Calculated properties

| formula | space group | method | remark | b-axis length [Å] | avg. distance from As to its 4 NNs [Å] |
|---|---|---|---|---|---|
| monoclinic Au2AsPO8 | C2, No. 5 | DFT-r2SCAN | doubtful: two programs disagree under PBEsol | 5.786 | 1.698 |